Simulation summary

r2SCAN meta-GGA gives La2Pt3CuSn4 (P-4m2) a ΔE_hull of 13 meV atom⁻¹, a cohesive energy of the solid of 5.06 eV per atom, a density of states at the Fermi level of 0.41 per eV per atom, a bare electronic specific heat coefficient γ of 9.7 mJ/(mol K²), a mass per unit volume of 10.36 g cm⁻³ and a formation energy with SOC of -0.862 eV per atom.

PBEsol+DMFT predicts that RhPbBaGe2 (No. 42) has a γ of 4.305 mJ/(mol K²).

r2SCAN meta-GGA gives Fe3Mg2As (No. 166) a ΔE_hull of 272 meV atom⁻¹, a cohesive energy of the solid of 3.44 eV per atom, a density of states at the Fermi level of 0.79 per eV per atom, a bare electronic specific heat coefficient γ of 11.22 mJ/(mol K²) and a mass per unit volume of 5.54 g cm⁻³.

r2SCAN meta-GGA gives Ru2MnTi (No. 123) a ΔE_hull of 31 meV atom⁻¹, a cohesive energy of the solid of 5.58 eV per atom, a density of states at the Fermi level of 0.65 per eV per atom, a bare electronic specific heat coefficient γ of 6.08 mJ/(mol K²) and a mass per unit volume of 9.03 g cm⁻³.

r2SCAN meta-GGA predicts that ScYLa2S4 (No. 10) has a ΔE_hull of 31 meV atom⁻¹, a cohesive energy of the solid of 5.76 eV per atom, a density of states at the Fermi level of 0.46 per eV per atom, a bare electronic specific heat coefficient γ of 8.72 mJ/(mol K²) and a mass per unit volume of 5.02 g cm⁻³.

r2SCAN meta-GGA predicts that Sn2Ga3PdCa3 (No. 189) has a ΔE_hull of 70 meV atom⁻¹, a cohesive energy of the solid of 3.45 eV per atom, a density of states at the Fermi level of 0.30 per eV per atom, a bare electronic specific heat coefficient γ of 6.39 mJ/(mol K²), a mass per unit volume of 5.48 g cm⁻³ and a formation energy with SOC of -0.627 eV per atom.

r2SCAN meta-GGA predicts that Zn2Rh2Mo (No. 65) has a ΔE_hull of 113 meV atom⁻¹, a cohesive energy of the solid of 4.15 eV per atom, a density of states at the Fermi level of 0.46 per eV per atom, a bare electronic specific heat coefficient γ of 5.45 mJ/(mol K²) and a mass per unit volume of 9.86 g cm⁻³.

r²SCAN+rVV10 gives Hg2CdS3 (Cc) a vibrational entropy S_vib at T = 50 K of 66.6 J/(mol K), a vibrational entropy S_vib at T = 100 K of 120.6 J/(mol K), a vibrational entropy S_vib at T = 200 K of 200.4 J/(mol K), a vibrational entropy S_vib at T = 298 K of 254.4 J/(mol K), a vibrational entropy S_vib at T = 600 K of 355.2 J/(mol K) and a vibrational entropy S_vib at T = 1000 K of 430.8 J/(mol K).